{"formula": "Ti3GeO8", "sg": "C222", "case": "hydrogen at an interstitial site", "xc": "r2SCAN with HSE06 band edges", "remark": "further charges may be stable", "no. of unpaired electrons for defect charge +1": 0.00, "no. of unpaired electrons for defect charge 0": 1}